Calculations on C₁₂H₈Cl₂N₂O₂Os in Pc with r2SCAN+rVV10 yield an electrons per atom (filled shells, N 2p) of 3.4, a band centre from the valence band top (filled shells, N 2p) of -5.43 eV, an electrons per atom (filled shells, H 1s) of 0.7, a band centre from the valence band top (filled shells, H 1s) of -6.22 eV, an electrons per atom (filled shells, Os 5d) of 6.5 and a band centre from the valence band top (filled shells, Os 5d) of -2.84 eV. Calculations on Cs2Ce2ScS6 in C2/m with r2SCAN+rVV10 yield a field gradient Vzz (Cs) of -13.4 ×10²¹ V/m², a field gradient's asymmetry (Cs) of 0.05, a quadrupole coupling size (Cs) of 1.12 MHz, a highest NQR line (Cs) of 0.239 MHz, a field gradient Vzz (Sc) of -0.56 ×10²¹ V/m² and a field gradient's asymmetry (Sc) of 1. With r2SCAN, we obtain for In₂Al₂NAs₃ in Pmm2 (uniaxially strained by +2% along [001]) a longest distance from Al to its first shell of neighbours of 1.908 Å and a mean transverse strain of -0.665 %. Calculations on NaTaF₆ (sodium hexafluorotantalate) in P4₂/mcm with G0W0+BSE yield a binding energy of the lowest direct exciton of 3.942 eV, an energy of the lowest bright exciton of 7.868 eV and a refractive index at 589 nm with excitons of 1.438. Calculations on Zr₅IrZn₄ in P4/mmm with r2SCAN yield a formation energy of -0.43 eV per atom. Calculations on Ba₉La₂S₁₂ in C2/m with r2SCAN+rVV10 yield an energy above hull of 51 meV/atom, a cohesive energy of 5.26 eV/atom and a density of 4.23 g/cm³. With PBEsol, we obtain for CaHgBr₂ in R-3m a formation energy of -1.54 eV per atom. With r2SCAN+U+rVV10, we obtain for MnCl₂·4H₂O in P2₁/c a magnetic moment of 0.00 μB per atom. With r2SCAN, we obtain for the (001) facet of CaMnGe in P4/nmm (Ca-terminated, with Ge beneath) a calculated gap at face of 0.25 eV. With MS0, we obtain for the (100) surface of ZrNb2N in P4/nmm (8.2 Å film) a calculated band gap of 0.00 eV. Calculations on Zn₂Si₂As₃P in C2 with HSE06 + spin-orbit coupling yield a undoped Seebeck coefficient (900 K) of -99 μV/K. With r2SCAN, we obtain for Ti2CrMn5B2 in P4/mbm a site moments (Ti) of -0.59 μB, a site moments (Cr) of -2.06 μB and a site moments (B) of -0.18 μB. With r2SCAN, we obtain for Y₂IrAg in Fm-3m an electrons per atom (filled shells, Y 4d) of 2.1, a band centre from the Fermi level (filled shells, Y 4d) of -2.41 eV, an electrons per atom (filled shells, Ir 5d) of 8.1, a band centre from the Fermi level (filled shells, Ir 5d) of -2.44 eV, an electrons per atom (filled shells, Ag 4d) of 9.7 and a band centre from the Fermi level (filled shells, Ag 4d) of -5.55 eV. Calculations on Sc₃Cu₂Ag₃ in P-62m with r2SCAN yield an absorption of a small sphere in water (400 to 700 nm) of 26 μm²/μm³ and an absorption of a small sphere in water (700 to 1350 nm) of 6.5 μm²/μm³. With r2SCAN, we obtain for a-Fe₇₀Nb₈B₂₂ (at.%) (remark: a learned potential made the glass) a harmonic heat capacity (500 K) of 0.480 J/(g K) and a harmonic heat capacity (600 K) of 0.488 J/(g K). Calculations on p-type carriers in Sr₃Al₂N₄ in Pnna with r2SCAN + spin-orbit coupling yield a highest power factor over relaxation time (300 K) of 11 ×10¹⁰ W/(m K² s), a highest power factor over relaxation time (600 K) of 14 ×10¹⁰ W/(m K² s) and a highest power factor over relaxation time (900 K) of 13 ×10¹⁰ W/(m K² s).